Computed values

According to r2SCAN meta-GGA, Mn2EuGeN (space group Cmcm, No. 63) has a calculated energy band gap of 0.00 eV.
According to r²SCAN+rVV10 with HSE06 band edges, a La2Sn2O7 (100)/SrTiO3 (100) junction has a barrier height for holes going from La2Sn2O7 to SrTiO3 of -0.559 eV and a barrier height for electrons going from SrTiO3 to La2Sn2O7 of 0.547 eV.